DFT results

formula; space group; method; remark; result
ordered Sn0.25Si0.75; P-6m2, No. 187; PBEsol; -; unit cell volume (8 atoms) 185.7 Å³
CoAgAs2; P-3m1, No. 164; SevenNet-l3i5 (machine-learned potential); -; cell volume (Z = 1) 69.23 Å³
Ba2MnTe2F2; P-4m2, No. 115; r2SCAN+rVV10; -; "unit-cell volume 188.8 Å³; number of atoms in the cell 7"
orthorhombic calcium chloride; Pnnm, No. 58; HSE06; -; "volume of the conventional unit cell 173.2 Å³; number of formula units Z 2"
SnSiO4; F-43m, No. 216; PBE; -; "conventional cell volume 544.8 Å³; number of formula units Z 4"
K3NaMg2Sn2; Pm, No. 6; r2SCAN; -; "cell volume 297.7 Å³; number of formula units Z 1"
CsSe3S3; P-1, No. 2; r2SCAN+rVV10; -; "cell volume 855.4 Å³; number of formula units Z 4"
HfWO4; P4/mmm, No. 123; AM05; -; "volume of the conventional unit cell (Z = 1) 61.23 Å³; volume per atom 10.21 Å³"
D019 YAl3; P63/mmc; r2SCAN; -; "volume of the conventional unit cell 157.0 Å³; number of formula units Z 2"
Li2ScYSe4; P2/m, No. 10; r2SCAN; -; "unit cell volume 175.4 Å³; number of formula units Z 1; volume per atom 21.93 Å³"
Li2H2OTe; Pm, No. 6; LDA; -; "conventional cell volume (6 atoms) 74.28 Å³; volume per atom 12.38 Å³"
NaZnHBr2; Pmmm, No. 47; MACE-MPA-0 (machine-learned potential); -; unit cell volume (5 atoms) 101.7 Å³
Bi2RuO5; Immm; r2SCAN+rVV10; -; "volume of the conventional unit cell 215.8 Å³; number of formula units Z 2; volume per atom 13.49 Å³"
CaO (calcium oxide); Pm-3m, No. 221; PBEsol; -; "volume of the conventional unit cell (Z = 1) 24.09 Å³; volume per atom 12.05 Å³"
Fe3Ga2; R-3m; r2SCAN; -; unit-cell volume (hexagonal axes, Z = 6) 410.4 Å³
Li3PaSe4; I4/mmm; r2SCAN+rVV10; -; "volume of the conventional unit cell 343.7 Å³; number of atoms in the cell 16"
Cu3MnTe4; P-43m; r2SCAN+rVV10; -; "cell volume V 190.4 Å³; number of atoms in the cell 8"
YFeB; P4/nmm, No. 129; r2SCAN+rVV10; doubtful: it relaxed to a cell whose proportions differ from the given one's by over 8%; unit cell volume (6 atoms) 94.36 Å³
Ga6P2NAs3; P31m, No. 157; PBE; -; unit-cell volume (12 atoms) 244.4 Å³
Fe5Ga3C; P63/mcm; r2SCAN; -; cell volume V (18 atoms) 213.8 Å³
CrV2Se6; C2/m, No. 12; r2SCAN+rVV10; -; "cell volume 374.8 Å³; number of atoms in the cell 18"
B1 hafnium nitride; -; PBE; -; "cell volume V 94.05 Å³; number of atoms in the cell 8; volume per atom 11.76 Å³"
Lu2GeSe; R-3m, No. 166; PBEsol; -; "cell volume V (hexagonal axes) 268.6 Å³; number of atoms in the cell 12"
TiTa; Cmmm; EAM (force field); -; "volume of the conventional unit cell 71.46 Å³; number of atoms in the cell 4"
YPd6Sb; P4/mmm, No. 123; PET-MAD-S 1.6 (machine-learned potential); -; "cell volume V 133.7 Å³; number of formula units Z 1; volume per atom 16.71 Å³"
SrY7Mo8F48; R-3, No. 148; r2SCAN; -; "unit cell volume (hexagonal axes) 3502 Å³; number of formula units Z 3"
Pb5Ge2S5Se2; R3m, No. 160; HSE06; -; "unit cell volume (hexagonal axes) 1076 Å³; number of formula units Z 3"
Ba2AgAsO6; I4/m, No. 87; N12; -; "cell volume V 269.8 Å³; number of atoms in the cell 20"
GeSi5N8; Pm, No. 6; PET-OMat-S (machine-learned potential); -; "cell volume 153.2 Å³; number of formula units Z 1"
Rb3TcN3; P21/c, No. 14; r2SCAN; -; "volume of the conventional unit cell (Z = 4) 609.0 Å³; volume per atom 21.75 Å³"
BC19N4; Cm, No. 8; r2SCAN+U+rVV10; -; "volume of the unit cell 422.9 Å³; number of atoms in the cell 48; volume per atom 8.810 Å³"
Y2Cu4As5; I4/mmm, No. 139; r2SCAN; -; "cell volume 390.8 Å³; number of formula units Z 2"